First-principles data

According to r2SCAN, Y<sub>3</sub>Ir<sub>2</sub>Cu<sub>2</sub>Si<sub>4</sub> in Immm has a field gradient Vzz (Cu) of 3.76 ×10²¹ V/m², a field gradient's asymmetry (Cu) of 0.36, a quadrupole coupling size (Cu) of 20.0 MHz and a highest NQR line (Cu) of 10.2 MHz. At the r2SCAN level, ScNiGa3 in Pnma shows a field gradient Vzz (Sc) of 1.73 ×10²¹ V/m², a field gradient's asymmetry (Sc) of 0.39, a quadrupole coupling size (Sc) of 9.21 MHz, a highest NQR line (Sc) of 1.94 MHz, a field gradient Vzz (Ni) of 1.15 ×10²¹ V/m² and a field gradient's asymmetry (Ni) of 0.57. At the r2SCAN level, Hf<sub>2</sub>AgZn in P4mm shows a field gradient Vzz (Ag) of -4.00 ×10²¹ V/m², a field gradient's asymmetry (Ag) of 0.00, a field gradient Vzz (Zn) of -1.56 ×10²¹ V/m², a field gradient's asymmetry (Zn) of 0.00, a quadrupole coupling size (Zn) of 4.61 MHz and a highest NQR line (Zn) of 1.38 MHz. According to r2SCAN, PaCrAl in C2/m has a field gradient Vzz (Cr) of 8.05 ×10²¹ V/m², a field gradient's asymmetry (Cr) of 0.57, a quadrupole coupling size (Cr) of 29.2 MHz, a highest NQR line (Cr) of 15.4 MHz, a field gradient Vzz (Al) of 1.83 ×10²¹ V/m² and a field gradient's asymmetry (Al) of 0.72.